Computed values

DFT-r2SCAN gives antimony at the magnesium position (Sb<sub>Mg</sub>) in calcium titanate-type Al<sub>2</sub>MgO<sub>4</sub> (substitution level 1/10) a net spin moment of the cell of 1 μB and a largest spin moment on one atom of 0.205 μB.
DFT-r2SCAN gives the 119Sn Mössbauer resonance in Sn<sub>2</sub>Pd<sub>6</sub>Sr<sub>3</sub> [Im-3m, no. 229] an isomer shift against CaSnO3 or SnO2 (Sn) of 1.72 mm/s, a quadrupole splitting (Sn) of -0.72 mm/s, a field gradient Vzz (Sn) of 8.68 ×10²¹ V/m² and a field gradient's asymmetry (Sn) of 0.00.
r2SCAN+rVV10 predicts that a (311)-oriented In<sub>2</sub>SrI<sub>8</sub> surface [C2/m, no. 12] has a surface energy of 0.16 J/m2.
r2SCAN+rVV10 predicts that Pnma NiSi(001) on P2/c GdTaO4(001) (remark: this method failed a lab check: work of separation) has a work of separation of 1.44 J/m².
r2SCAN+rVV10 predicts that the (111) face of cubic praseodymium aluminum nitride (Pr$_{3}$AlN) [Pm$\bar{3}$m, no. 221] (outermost layer N, subsurface Pr$_{3}$Al and, on the other side, outermost layer Pr$_{3}$Al, subsurface N) has a mean surface energy of 1.49 J/m² and a mean tensile surface stress averaged over directions of 0.7 N/m.
r2SCAN+rVV10 predicts that MoCoSrN<sub>3</sub> [P2<sub>1</sub>/c, no. 14] has an energy of formation of -0.65 eV/atom.
DFT-r2SCAN predicts that InPd<sub>3</sub>Ba<sub>4</sub> [Pmm2, no. 25] has an interband ε2 (0.5 eV) of 41, an interband ε2 (0.75 eV) of 26, an interband ε2 (1 eV) of 17, an interband ε2 (1.25 eV) of 16, an interband ε2 (1.5 eV) of 13 and an interband ε2 (2 eV) of 11.
DFT-r2SCAN gives Hf<sub>8</sub>C<sub>3</sub>N<sub>4</sub> [C2/m, no. 12] a computed band gap of 0.00 eV.
PET-MAD-S 1.6 (machine-learned potential) predicts that GaMgSrGe<sub>2</sub> [I-4m2, no. 119] has a lowest optical phonon at the zone centre (negative if imaginary) of 89.37 cm⁻¹.
BLYP predicts that Au<sub>2</sub>B [Pnnm, no. 58] has a density of states within about 0.4 eV of the Fermi level of 0.323 states/eV per atom.
DFT-HSE06 gives rocksalt PbTe a computed band gap of 1.19 eV. Experimentally, PbTe (Fm-3m) has a band gap of 0.3 eV (298 K).
DFT-r2SCAN predicts that Sn<sub>3</sub>Mg<sub>2</sub>Y [Cmmm, no. 65] (remark: metallic, and in good metals electrons carry most of the heat) has a bulk over shear modulus of 3.05, a longitudinal sound speed of 3.82 km/s, a transverse sound speed of 1.83 km/s, a mean sound speed of 2.05 km/s, a Debye temperature of 211 K and a minimum lattice thermal conductivity of 0.50 W/(m K).